DFT results

r²SCAN run on cubic rubidium sodium aluminum hydride (Rb₂NaAlH₆) (#225) finished: occupation n_4p per Rb atom = 6.0, band center ε_4p − E_VBM of occupied Rb states = -10.19 eV, occupation n_3p per Al atom = 2.1, band center ε_3p − E_VBM of occupied Al states = -2.38 eV, occupation n_1s per H atom = 1.4, band center ε_1s − E_VBM of occupied H states = -1.80 eV
r²SCAN+rVV10 run on triclinic CuC₁₀O₂N₂H₈S₂ (#2) finished: occupation n_2p per C atom = 2.6, band center ε_2p − E_VBM of occupied C states = -5.71 eV, occupation n_2p per O atom = 4.6, band center ε_2p − E_VBM of occupied O states = -4.23 eV, occupation n_3p per S atom = 4.4, band center ε_3p − E_VBM of occupied S states = -2.66 eV
r²SCAN run on Zr4FeCo3 (I4/mmm) finished: occupation n_4d per Zr atom = 3.2, centroid of the occupied Zr 4d PDOS (EF = 0) = -2.33 eV, occupation n_3d per Fe atom = 6.9, centroid of the occupied Fe 3d PDOS (EF = 0) = -1.65 eV, occupation n_3d per Co atom = 7.8, centroid of the occupied Co 3d PDOS (EF = 0) = -2.37 eV
r²SCAN run on tetragonal silver magnesium indium sulfide (Ag₂MgInS₄) (#82) finished: occupation n_4d per Ag atom = 9.7, centroid of the occupied Ag 4d PDOS (EF = 0) = -3.10 eV, occupation n_5s per In atom = 0.9, centroid of the occupied In 5s PDOS (EF = 0) = -6.56 eV, occupation n_5p per In atom = 1.6, occupation n_3p per S atom = 4.9
r²SCAN run on monoclinic PdAu₈In₂ intermetallic (#12) finished: occupation n_5p per In atom = 2.3, centroid of the occupied In 5p PDOS (EF = 0) = -4.40 eV
r²SCAN+rVV10 run on Cs3PaTe8 (I-42m) finished: occupation n_5p per Cs atom = 6.0, band center ε_5p − E_VBM of occupied Cs states = -8.70 eV, occupation n_6d per Pa atom = 3.0, occupation n_5f per Pa atom = 1.7, band center ε_5f − E_VBM of occupied Pa states = -1.24 eV, occupation n_5s per Te atom = 1.8
r²SCAN run on monoclinic MgZn₃Ga intermetallic (#11) finished: occupation n_3d per Zn atom = 10, centroid of the occupied Zn 3d PDOS (EF = 0) = -7.91 eV, occupation n_4s per Ga atom = 1.6, centroid of the occupied Ga 4s PDOS (EF = 0) = -6.47 eV, occupation n_4p per Ga atom = 3.3, centroid of the occupied Ga 4p PDOS (EF = 0) = -3.31 eV
r²SCAN+rVV10 run on C15H16O3S (Pc) finished: occupation n_3p per S atom = 2.8, band center ε_3p − E_VBM of occupied S states = -4.86 eV
r²SCAN+U run on triclinic barium plutonium molybdenum oxide (Ba₄Pu₃MoO₁₂) (#2) finished: occupation n_5p per Ba atom = 5.9, band center ε_5p − E_VBM of occupied Ba states = -12.39 eV, occupation n_6d per Pu atom = 1.5, band center ε_6d − E_VBM of occupied Pu states = -3.98 eV, occupation n_5f per Pu atom = 4.8, band center ε_5f − E_VBM of occupied Pu states = -1.58 eV
r²SCAN run on Cu2FeSnS4 (P-42m) finished: occupation n_5p per Sn atom = 1.9, occupation n_3p per S atom = 4.8, centroid of the occupied S 3p PDOS (EF = 0) = -4.44 eV
r²SCAN run on orthorhombic Cr₂Pd₃Pt₃ intermetallic (#47) finished: occupation n_3d per Cr atom = 4.8, centroid of the occupied Cr 3d PDOS (EF = 0) = -2.06 eV, occupation n_4d per Pd atom = 9.3, centroid of the occupied Pd 4d PDOS (EF = 0) = -3.05 eV, occupation n_5d per Pt atom = 9.0, centroid of the occupied Pt 5d PDOS (EF = 0) = -3.35 eV
r²SCAN run on tetragonal strontium platinum copper nitride (Sr₂PtCuN) (#123) finished: occupation n_5d per Pt atom = 9.6, centroid of the occupied Pt 5d PDOS (EF = 0) = -2.23 eV, occupation n_3d per Cu atom = 9.5, centroid of the occupied Cu 3d PDOS (EF = 0) = -3.25 eV, occupation n_2p per N atom = 4.7, centroid of the occupied N 2p PDOS (EF = 0) = -2.95 eV
r²SCAN run on orthorhombic SnP₄O₁₁ (#64) finished: occupation n_5s per Sn atom = 1.8, band center ε_5s − E_VBM of occupied Sn states = -2.49 eV, occupation n_5p per Sn atom = 0.9, band center ε_5p − E_VBM of occupied Sn states = -4.49 eV, occupation n_3p per P atom = 1.1, band center ε_3p − E_VBM of occupied P states = -6.75 eV
r²SCAN run on monoclinic MgGeB₂O₆ (#15) finished: occupation n_2p per O atom = 5.0, band center ε_2p − E_VBM of occupied O states = -3.53 eV
r²SCAN run on orthorhombic AlZnON (#29) finished: occupation n_3d per Zn atom = 9.9, band center ε_3d − E_VBM of occupied Zn states = -5.75 eV, occupation n_3p per Al atom = 0.8, band center ε_3p − E_VBM of occupied Al states = -5.30 eV, occupation n_2p per O atom = 5.2, band center ε_2p − E_VBM of occupied O states = -5.44 eV
r²SCAN+rVV10 run on rhombohedral V₂MnSe₄S₂ (#160) finished: occupation n_3d per Mn atom = 5.3, centroid of the occupied Mn 3d PDOS (EF = 0) = -3.65 eV, occupation n_3d per V atom = 3.8, centroid of the occupied V 3d PDOS (EF = 0) = -2.48 eV, occupation n_4p per Se atom = 4.4, centroid of the occupied Se 4p PDOS (EF = 0) = -3.34 eV
r²SCAN run on tetragonal La₂ScRh₄Sn₃ intermetallic (#115) finished: occupation n_5d per La atom = 2.0, centroid of the occupied La 5d PDOS (EF = 0) = -2.25 eV, occupation n_4f per La atom = 0.2, centroid of the occupied La 4f PDOS (EF = 0) = -1.72 eV, occupation n_3d per Sc atom = 1.7, centroid of the occupied Sc 3d PDOS (EF = 0) = -2.09 eV
r²SCAN+rVV10 run on Ba6N3ClF2 (P-3m1) finished: occupation n_5p per Ba atom = 5.9, band center ε_5p − E_VBM of occupied Ba states = -12.50 eV, occupation n_2p per N atom = 4.7, band center ε_2p − E_VBM of occupied N states = -0.42 eV, occupation n_3p per Cl atom = 5.7, band center ε_3p − E_VBM of occupied Cl states = -4.60 eV
r²SCAN run on CrVO4-type InPO4 (Cmcm) finished: occupation n_5s per In atom = 0.5, band center ε_5s − E_VBM of occupied In states = -6.10 eV, occupation n_5p per In atom = 0.7, band center ε_5p − E_VBM of occupied In states = -4.43 eV, occupation n_3p per P atom = 1.0, band center ε_3p − E_VBM of occupied P states = -4.82 eV
r²SCAN run on hexagonal Tb₂OSeF₂ (#176) finished: occupation n_5d per Tb atom = 1.3, band center ε_5d − E_VBM of occupied Tb states = -3.87 eV, occupation n_2p per O atom = 4.9, band center ε_2p − E_VBM of occupied O states = -2.91 eV, occupation n_4p per Se atom = 4.8, band center ε_4p − E_VBM of occupied Se states = -1.28 eV
r²SCAN run on monoclinic Cu₄Ag₃ intermetallic (#12) finished: occupation n_3d per Cu atom = 9.8, centroid of the occupied Cu 3d PDOS (EF = 0) = -2.78 eV, occupation n_4d per Ag atom = 9.9, centroid of the occupied Ag 4d PDOS (EF = 0) = -4.98 eV
r²SCAN+rVV10 run on monoclinic C₁₅H₁₄BrN₂O₃V (#7) finished: occupation n_2p per C atom = 2.8, band center ε_2p − E_VBM of occupied C states = -4.89 eV, occupation n_2p per O atom = 4.7, band center ε_2p − E_VBM of occupied O states = -2.70 eV, occupation n_4p per Br atom = 5.0, band center ε_4p − E_VBM of occupied Br states = -2.50 eV
r²SCAN run on tetragonal zirconium gallium silicide (Zr₄GaSi) (#124) finished: occupation n_4d per Zr atom = 3.1, centroid of the occupied Zr 4d PDOS (EF = 0) = -1.22 eV, occupation n_4s per Ga atom = 1.1, centroid of the occupied Ga 4s PDOS (EF = 0) = -6.34 eV, occupation n_4p per Ga atom = 2.5, centroid of the occupied Ga 4p PDOS (EF = 0) = -2.01 eV
r²SCAN run on trigonal CaScPd₂Ga₂ intermetallic (#164) finished: occupation n_4p per Ga atom = 2.5, centroid of the occupied Ga 4p PDOS (EF = 0) = -2.24 eV
r²SCAN+U run on triclinic lithium neptunium vanadium oxide (LiNpVO₆) (#2) finished: occupation n_2p per O atom = 4.6, band center ε_2p − E_VBM of occupied O states = -2.41 eV
r²SCAN+rVV10 run on tetragonal barium iridium copper nitride (Ba₂IrCuN) (#123) finished: occupation n_5p per Ba atom = 5.9, centroid of the occupied Ba 5p PDOS (EF = 0) = -13.67 eV, occupation n_5d per Ir atom = 7.8, centroid of the occupied Ir 5d PDOS (EF = 0) = -2.83 eV, occupation n_3d per Cu atom = 9.9, centroid of the occupied Cu 3d PDOS (EF = 0) = -2.57 eV
r²SCAN+rVV10 run on trigonal Sn₂GeI₆ (#162) finished: occupation n_5s per Sn atom = 2.0, band center ε_5s − E_VBM of occupied Sn states = -5.40 eV, occupation n_5p per Sn atom = 1.7, occupation n_4s per Ge atom = 2.0, band center ε_4s − E_VBM of occupied Ge states = -6.77 eV, occupation n_4p per Ge atom = 1.8
r²SCAN run on tetragonal Mn₃ZnGa₂ intermetallic (#123) finished: occupation n_3d per Mn atom = 5.8, centroid of the occupied Mn 3d PDOS (EF = 0) = -2.60 eV, occupation n_3d per Zn atom = 9.9, centroid of the occupied Zn 3d PDOS (EF = 0) = -7.48 eV, occupation n_4s per Ga atom = 1.2, centroid of the occupied Ga 4s PDOS (EF = 0) = -7.20 eV
r²SCAN+rVV10 run on triclinic YPSe₂S₂ (#2) finished: occupation n_4d per Y atom = 1.7, occupation n_3p per P atom = 2.9, occupation n_4p per Se atom = 4.5, band center ε_4p − E_VBM of occupied Se states = -1.98 eV, occupation n_3p per S atom = 4.5, band center ε_3p − E_VBM of occupied S states = -2.38 eV
r²SCAN run on tetragonal FeCoPt₂ intermetallic (#139) finished: occupation n_3d per Fe atom = 6.5, centroid of the occupied Fe 3d PDOS (EF = 0) = -3.63 eV, occupation n_3d per Co atom = 7.7, centroid of the occupied Co 3d PDOS (EF = 0) = -2.49 eV, occupation n_5d per Pt atom = 9.0, centroid of the occupied Pt 5d PDOS (EF = 0) = -3.76 eV
r²SCAN run on monoclinic Th₄Pd₁₀In₂₁ intermetallic (#12) finished: occupation n_6d per Th atom = 2.9, centroid of the occupied Th 6d PDOS (EF = 0) = -2.69 eV, occupation n_5f per Th atom = 0.5, centroid of the occupied Th 5f PDOS (EF = 0) = -1.71 eV, occupation n_4d per Pd atom = 9.3, centroid of the occupied Pd 4d PDOS (EF = 0) = -3.54 eV
r²SCAN run on tetragonal lithium ruthenium fluoride (Li₂RuF₆) (#136) finished: occupation n_4d per Ru atom = 5.6, band center ε_4d − E_VBM of occupied Ru states = -3.92 eV, occupation n_2p per F atom = 5.6, band center ε_2p − E_VBM of occupied F states = -4.75 eV